Calculated properties

Li2CoP4O12 (Pbcn); HSE06 (remark: the magnetic order is undecided); magnetic moment: 0.00 μB/formula unit
pyrochlore Pt2Bi2O7; r²SCAN+rVV10; magnetic moment: 0.00 μB/formula unit
Na16PdO7 (Fm-3m); r2SCAN; magnetic moment: 0.00 μB/formula unit
trigonal CuCoMnGe2 (P3m1); r2SCAN; magnetic moment: 0.00 μB/formula unit